Al2O3, neutral O vacancy, corundum, charge 0 by RPA+ on r2SCAN's orbitals (remark: this method missed its lab check) => ΔE_f referenced to half a gas-phase O2 molecule 7.51 eV